DFT results

amorphous Si63Y37 oxide by r²SCAN with HSE06's shift (remark: a learned potential made the glass) → calculated Tauc gap 6.465 eV, refractive index at 633 nm 1.667
amorphous Zn65Ge25W10 oxide by r²SCAN with HSE06's shift (remark: a learned potential made the glass) → calculated Tauc gap 3.54 eV, refractive index at 633 nm 1.905
amorphous (SiO<sub>2</sub>)<sub>0.698</sub>(B<sub>2</sub>O<sub>3</sub>)<sub>0.183</sub>(TiO<sub>2</sub>)<sub>0.118</sub> by r²SCAN with HSE06's shift (remark: a learned potential made the glass) → calculated Tauc gap 5.364 eV, refractive index at 633 nm 1.501
amorphous (Al<sub>2</sub>O<sub>3</sub>)<sub>0.53</sub>(B<sub>2</sub>O<sub>3</sub>)<sub>0.39</sub>(P<sub>2</sub>O<sub>5</sub>)<sub>0.08</sub> by r²SCAN with HSE06's shift (remark: a learned potential made the glass) → calculated Tauc gap 6.829 eV, refractive index at 633 nm 1.575